| Compound | Symmetry | Theory | Remark | Result |
|---|---|---|---|---|
| orthorhombic YNbRh$_{2}$Sb$_{2}$ | #31 | r2SCAN + spin-orbit coupling | The undoped crystal's own electrons and holes change the coefficient by 10 μV/K or more up to 10¹⁸ per cm³ at 600 K and up to 10¹⁹ at 900 K, and the second set's often at heavier doping and lower temperature too. Those values hang on the gap, and on giving electrons and holes the same relaxation time. HSE06 gives these bands a gap of 1.07 eV | thermopower of the undoped material at 600 K assuming DOS-proportional scattering 5 uV/K; thermopower of the undoped material at 900 K assuming DOS-proportional scattering -19 uV/K |
| rock-salt YAs | Fm-3m | r2SCAN + spin-orbit coupling | The undoped crystal's own electrons and holes change the coefficient by 10 μV/K or more up to 10²⁰ per cm³ at 300 K, up to 10²⁰ at 600 K and up to 10²¹ at 900 K, and the second set's often at heavier doping and lower temperature too. Those values, of which some even have their sign reversed, hang on the overlap, and on giving electrons and holes the same relaxation time. r2SCAN can close a real gap. HSE06 gives these bands no gap | thermopower of the undoped material at room temperature assuming DOS-proportional scattering -8 uV/K; thermopower of the undoped material at 600 K assuming DOS-proportional scattering -14 uV/K; thermopower of the undoped material at 900 K assuming DOS-proportional scattering -16 uV/K |
| BiCuOS | P4/nmm | r2SCAN + spin-orbit coupling | The undoped crystal's own electrons and holes change the coefficient by 10 μV/K or more up to 10¹⁹ per cm³ at 600 K and up to 10²⁰ at 900 K, and the second set's often at heavier doping and lower temperature too. Those values, of which some even have their sign reversed, hang on the gap, and on giving electrons and holes the same relaxation time. r2SCAN usually makes a gap too narrow. HSE06 gives these bands a gap of 0.97 eV | thermopower of the undoped material at room temperature assuming DOS-proportional scattering -588 uV/K; thermopower of the undoped material at 600 K assuming DOS-proportional scattering -274 uV/K; thermopower of the undoped material at 900 K assuming DOS-proportional scattering -181 uV/K |
| WMoS4 | Cmm2 | r2SCAN + spin-orbit coupling | The undoped crystal's own electrons and holes change the coefficient by 10 μV/K or more up to 10¹⁸ per cm³ at 900 K, and the second set's often at heavier doping and lower temperature too. Those values hang on the gap, and on giving electrons and holes the same relaxation time. r2SCAN usually makes a gap too narrow. HSE06 gives these bands a gap of 1.49 eV | thermopower of the undoped material at 600 K assuming DOS-proportional scattering 507 uV/K; thermopower of the undoped material at 900 K assuming DOS-proportional scattering 438 uV/K |
| tetragonal Hf$_{2}$ZrPt$_{4}$Sb$_{4}$ | #121 | r2SCAN + spin-orbit coupling | The undoped crystal's own electrons and holes change the coefficient by 10 μV/K or more up to 10¹⁸ per cm³ at 900 K, and the second set's often at heavier doping and lower temperature too. Those values hang on the gap, and on giving electrons and holes the same relaxation time. HSE06 gives these bands a gap of 1.33 eV | thermopower of the undoped material at 600 K assuming DOS-proportional scattering 52 uV/K; thermopower of the undoped material at 900 K assuming DOS-proportional scattering 62 uV/K |
| Cu2BeSnTe4 | I-4 | HSE06 + spin-orbit coupling | - | thermopower of the undoped material at room temperature assuming DOS-proportional scattering 148 uV/K; thermopower of the undoped material at 600 K assuming DOS-proportional scattering -12 uV/K; thermopower of the undoped material at 900 K assuming DOS-proportional scattering -11 uV/K |
| cubic ordered GaSb$_{0.25}$As$_{0.75}$ | #215 | HSE06 + spin-orbit coupling | - | thermopower of the undoped material at 600 K assuming DOS-proportional scattering -563 uV/K; thermopower of the undoped material at 900 K assuming DOS-proportional scattering -370 uV/K |
| rhombohedral antimony sulfide (Sb$_{2}$S$_{3}$) | #166 | r2SCAN + spin-orbit coupling | The undoped crystal's own electrons and holes change the coefficient by 10 μV/K or more up to 10¹⁸ per cm³ at 600 K and up to 10¹⁹ at 900 K, and the second set's often at heavier doping and lower temperature too. Those values hang on the gap, and on giving electrons and holes the same relaxation time. r2SCAN usually makes a gap too narrow. HSE06 gives these bands a gap of 0.70 eV | thermopower of the undoped material at room temperature assuming DOS-proportional scattering -675 uV/K; thermopower of the undoped material at 600 K assuming DOS-proportional scattering -383 uV/K; thermopower of the undoped material at 900 K assuming DOS-proportional scattering -275 uV/K |